DFT results

Lu2OsPd (P4/mmm)
functional: DFT (r2SCAN)
ρλ figure of merit along the worst transport axis: 31.2 ×10⁻¹⁶ Ω m²

NiTi3 (Cmcm)
functional: DFT (r2SCAN)
ρλ figure of merit along the worst transport axis: 23.5 ×10⁻¹⁶ Ω m²